cubic perovskite strontium germanate (SrGeO3)
functional: DFT-r2SCAN
phonon entropy Sph(50 K): 4.0 J/(mol K)
phonon entropy Sph(100 K): 21.5 J/(mol K)
phonon entropy Sph(200 K): 64.0 J/(mol K)
phonon entropy Sph(298 K): 100.0 J/(mol K)
phonon entropy Sph(600 K): 176.5 J/(mol K)
phonon entropy Sph(1000 K): 237.5 J/(mol K)

orthorhombic Ag2La3Zn3 (Cmcm, No. 63)
functional: DFT-r2SCAN
distance to the convex hull: 25 meV atom⁻¹
E_coh per atom: 3.07 eV/atom
density of states at the Fermi level: 0.97 per eV per atom
bare Sommerfeld coefficient: 18.32 mJ/(mol K²)
density: 7.03 g cm⁻³

tetragonal HfPt3Si4Y2 (P-4m2, No. 115)
functional: DFT-r2SCAN
distance to the convex hull: 81 meV atom⁻¹
E_coh per atom: 6.11 eV/atom
density of states at the Fermi level: 0.32 per eV per atom
bare Sommerfeld coefficient: 7.6 mJ/(mol K²)
density: 9.70 g cm⁻³
E_form (SOC): -1.078 eV/atom

rhombohedral BeIr4Ti2Zn (R-3m, No. 166), element: Zn
functional: r2SCAN, harmonic
r2SCAN ratio of the top to the bottom of the first phonon gap (1 if gapless): 1.12
vibrational zero-point energy at the r²SCAN level: 38.5 meV atom⁻¹
DFT (r2SCAN) vibrational entropy at T = 298 K: 230.4 J/(mol K)
mean vibration frequency of zinc atoms with the r²SCAN meta-GGA: 199 cm-1
average force constant of the Zn atoms from the r2SCAN meta-GGA: 160 N/m
1D u_rms(Zn) at 0 K (r2SCAN): 0.0376 Å